First-principles data

Calculations on quaternary Heusler VFeCoSi with r2SCAN yield an energy above the ground-state hull of 33 meV/atom, a cohesive energy Ec of 5.10 eV atom⁻¹, a total DOS at the Fermi energy of 0.29 per eV per atom, a band-structure Sommerfeld coefficient γ_band of 2.72 mJ/(mol K²) and a crystallographic density Dx of 7.27 g/cc.